Simulation summary

* rhombohedral MgNi2Sn4 [R-3m]: r2SCAN wavelength of the reflectance dip 670 nm, reflectance at the dip 50 %
* orthorhombic Ta3Mo [Cmcm], on the lattice of V3Mo: r2SCAN λ 0.567, electron mean free path (EMFP) at 300 K 8.138 nm